Calculated properties

cubic K2TaNbO6 in Fm-3m by r²SCAN+D3(BJ)-ATM -> unit cell volume 506.8 Å³, number of formula units Z 4
InAlSbAs in Pmm2 by TPSS -> unit cell volume 117.0 Å³, number of atoms in the cell 4, volume per atom 29.24 Å³
tetragonal FeCoIr2 in P4mm by r2SCAN meta-GGA -> unit cell volume 102.7 Å³, number of atoms in the cell 8
rock-salt ScSe in Fm-3m by DFT (PBEsol) -> unit cell volume (8 atoms) 156.8 Å³
rock-salt LiBr in Fm-3m by r2SCAN meta-GGA -> unit cell volume (8 atoms) 164.6 Å³
rhombohedral Re3HfS4Te4 in R3m by MACE-MPA-0 (machine-learned potential) -> unit cell volume (hexagonal axes) 830.5 Å³, number of formula units Z 3
orthorhombic SrPb3Ti4O12 in Amm2 by DFT (PBEsol) -> unit cell volume (Z = 2) 494.3 Å³
monoclinic Ti3WNi2Al6 in P2/m by DFT (PBE) -> unit cell volume (12 atoms) 177.3 Å³, volume per atom 14.78 Å³
trigonal BaCa2Bi2 in P-3m1 by HSE06 hybrid DFT -> unit cell volume (5 atoms) 204.2 Å³, volume per atom 40.84 Å³
tetragonal Al2BiAs in I-42d by r²SCAN+rVV10 -> unit cell volume 429.4 Å³, number of atoms in the cell 16
Ca2TiRuO6 in P4/mmm by SevenNet-l3i5 (machine-learned potential) -> unit cell volume (10 atoms) 118.9 Å³
trigonal SnAs2CSe5 in P3m1 by rev-vdW-DF2 -> unit cell volume (9 atoms) 193.8 Å³, volume per atom 21.53 Å³
tetragonal BaAu2P4 in I4/mmm by AM05 -> unit cell volume 296.6 Å³, number of atoms in the cell 14
K2Sr8O9 in R-3m by r²SCAN+rVV10 -> unit cell volume (hexagonal axes, 57 atoms) 1035 Å³
cubic Co in Fm-3m by SCAN -> unit cell volume (4 atoms) 43.30 Å³
rhombohedral LiOsO3 in R-3c by DFT (PBEsol) -> unit cell volume (hexagonal axes, 30 atoms) 294.6 Å³
monoclinic TiNb2C2 in C2/c by r2SCAN meta-GGA -> unit cell volume (20 atoms) 257.6 Å³
KAg11V4O16 in Pbca by RPBE (remark: it relaxed far from the starting structure) -> unit cell volume 2560 Å³, number of atoms in the cell 128, volume per atom 20.00 Å³
orthorhombic NaClO4 in Pnma by r2SCAN meta-GGA -> unit cell volume 305.0 Å³, number of formula units Z 4
hexagonal Hf6RuSb2 in P-62m by r2SCAN meta-GGA -> unit cell volume (9 atoms) 188.8 Å³, volume per atom 20.98 Å³
cubic Cs2SrMnBr6 in Fm-3m by MACE-MPA-0 (machine-learned potential) -> unit cell volume 1505 Å³, number of atoms in the cell 40
orthorhombic Mg3Y6Cu2Ni in Cmmm by r2SCAN meta-GGA -> unit cell volume 579.0 Å³, number of atoms in the cell 24
monoclinic Ni2OTe in P2_1/m by DFT (PBE) -> unit cell volume (Z = 2) 114.9 Å³
monoclinic Cu2ZnIn2Se4S in Cm by DFT (PBEsol) -> unit cell volume 460.9 Å³, number of formula units Z 2